Calculated properties

Within PET-OMAD-S (machine-learned potential), NaTlO2 (R-3m) is found to have a unit-cell volume (hexagonal axes, Z = 3) of 162.3 Å³ and a volume per atom of 13.53 Å³.

Within PET-OMat-S+D3(BJ) (machine-learned potential), bulk Janus 3R-MoSSe is found to have a cell volume V (hexagonal axes, 9 atoms) of 166.4 Å³.

SrNbO3 (Pnma) was studied in PBEsol, where its unit-cell volume (Z = 4) equals 257.6 Å³.

In$_3$CuAs$_2$S$_2$ (#115) was studied in r²SCAN, where its cell volume equals 197.9 Å³, its number of formula units Z equals 1 and its volume per atom equals 24.73 Å³.

Within LDA, Sn$_3$Si (#156) is found to have a unit cell volume of 238.3 Å³, a number of atoms in the cell of 8 and a volume per atom of 29.79 Å³.

Within HSE06, BiIn$_2$SbS$_6$ (#31) is found to have a conventional cell volume of 497.3 Å³, a number of formula units Z of 2 and a volume per atom of 24.86 Å³.

MoPt (P4/mmm) was studied in r²SCAN+rVV10, where its volume of the conventional unit cell equals 30.20 Å³ and its number of formula units Z equals 1.

Sn$_5$Bi$_2$I$_{10}$ (#164) was studied in r²SCAN+rVV10, where its volume of the conventional unit cell equals 684.6 Å³ and its number of formula units Z equals 1.

Within r²SCAN+rVV10, MnMg$_4$S$_5$ (#82) is found to have a unit-cell volume (20 atoms) of 446.4 Å³ and a volume per atom of 22.32 Å³.

Within r²SCAN, PuLuSe$_2$ (#166) is found to have a cell volume (hexagonal axes, 12 atoms) of 287.2 Å³.

AlCrTiC (#186) was studied in PBE, where its unit cell volume (8 atoms) equals 99.07 Å³.

LiLa4CuO8 (Cmmm) was studied in PBE, where its cell volume equals 371.8 Å³, its number of atoms in the cell equals 28 and its volume per atom equals 13.28 Å³.

Within PBE, AlScYN$_3$ (#107) is found to have a cell volume of 144.1 Å³, a number of formula units Z of 2 and a volume per atom of 12.01 Å³.

Pb$_2$RbCsF$_6$ (#146) was studied in r²SCAN, where its cell volume (hexagonal axes, 30 atoms) equals 641.4 Å³.

Within r²SCAN, beta-Li$_3$N is found to have a volume of the conventional unit cell (Z = 2) of 67.36 Å³.

Within SevenNet-l3i5+D3(BJ) (machine-learned potential), WMoS2Se2 (C2/m) is found to have a conventional cell volume of 439.0 Å³ and a number of formula units Z of 4.

Within PBEsol, Al$_2$TcMo$_2$Si$_4$ (#21) is found to have a unit cell volume (18 atoms) of 243.2 Å³ and a volume per atom of 13.51 Å³.

Within PBEsol, YGaN2 (C2/m) is found to have a volume of the conventional unit cell of 293.5 Å³ and a number of formula units Z of 6.

Within PET-MAD-S 1.6 (machine-learned potential), NaYS2 (R-3m) is found to have a unit cell volume (hexagonal axes) of 272.5 Å³ and a number of formula units Z of 3.

Within SevenNet-0 (machine-learned potential), AgBaCl$_6$ (#166) is found to have a unit cell volume (hexagonal axes) of 667.9 Å³, a number of formula units Z of 3 and a volume per atom of 27.83 Å³.

Within r²SCAN, Sc$_2$GeS (#129) is found to have a cell volume (8 atoms) of 155.7 Å³ and a volume per atom of 19.46 Å³.

AlInO$_3$ (#161) was studied in SevenNet-0+D3(BJ) (machine-learned potential), where its unit cell volume (hexagonal axes) equals 309.8 Å³ and its number of formula units Z equals 6.

Within PBEsol, Ca$_5$OSe$_4$ (#119) is found to have a conventional cell volume (Z = 2) of 578.8 Å³.

Within HISS, Pd$_3$La$_2$ (#71) is found to have a unit-cell volume (Z = 2) of 227.8 Å³.

PbSnAs2 (R3m) was studied in LDA, where its unit cell volume (hexagonal axes) equals 388.1 Å³ and its number of atoms in the cell equals 12.

Within r²SCAN, Bi5Ir2O12 (C2/m) is found to have a cell volume V (38 atoms) of 549.9 Å³ and a volume per atom of 14.47 Å³.

In$_2$MgSe$_4$ (#166) was studied in MACE-MPA-0+D3(BJ) (machine-learned potential), where its volume of the conventional unit cell (hexagonal axes) equals 572.5 Å³ and its number of atoms in the cell equals 21.

Zn2SnGePAs3 (P1) was studied in PBEsol+D3(BJ), where its cell volume V equals 178.4 Å³, its number of formula units Z equals 1 and its volume per atom equals 22.30 Å³.

Within r²SCAN, Mo$_4$W$_2$TaTi (#166) is found to have a unit cell volume (hexagonal axes, Z = 3) of 381.8 Å³.

Within PBE, LaAsO4 (I41/a) is found to have a unit cell volume of 327.6 Å³ and a number of atoms in the cell of 24.

Pb$_2$SnS$_3$ (#71) was studied in PBE, where its unit cell volume equals 318.6 Å³ and its number of formula units Z equals 2.

AgPdV$_2$S$_4$ (#149) was studied in PET-MAD-S 1.6 (machine-learned potential), where its cell volume V equals 396.8 Å³ and its number of atoms in the cell equals 24.